Within PBEsol, IrAu7 [Fm-3m] is found to have a unit cell volume of 538.5 Å³ and a number of atoms in the cell of 32.
Within r2SCAN, ordered Cs0.5Li0.5Cl [P4/nmm] is found to have a volume of the unit cell of 229.4 Å³ and a number of atoms in the cell of 8.
K2OsO2Br4 [I4/mmm] was studied in r2SCAN, where its volume of the unit cell equals 491.8 Å³ and its number of atoms in the cell equals 18.
Within PET-OMat-S (machine-learned potential), ScAgZnSn [Pmmm] is found to have a conventional cell volume of 78.52 Å³, a number of formula units Z of 1 and a volume per atom of 19.63 Å³.
Within PBEsol, YGaN2 [Pmc21] is found to have a conventional cell volume of 113.6 Å³ and a number of formula units Z of 2.
Within r2SCAN, Dy3Co11B4 [P6/mmm] is found to have a unit cell volume (Z = 1) of 211.0 Å³ and a volume per atom of 11.72 Å³.
AlGa2Sb3 [P3m1] was studied in LDA, where its unit-cell volume equals 167.9 Å³ and its number of formula units Z equals 1.
Within r2SCAN+SOC, Sr2CuPdAl6 [Amm2] is found to have a unit cell volume of 411.1 Å³ and a number of atoms in the cell of 20.
Within PBE, GaAlSb2 [P3m1] is found to have a unit cell volume of 120.5 Å³ and a number of atoms in the cell of 4.
BaPdAl2 [Cmcm] was studied in r2SCAN, where its conventional cell volume equals 394.7 Å³ and its number of atoms in the cell equals 16.
NbMoPtNi [Pmmm] was studied in r2SCAN, where its conventional cell volume (4 atoms) equals 58.56 Å³.
Within LDA, MnNiS2 [Imma] is found to have a volume of the conventional unit cell of 416.5 Å³ and a number of formula units Z of 8.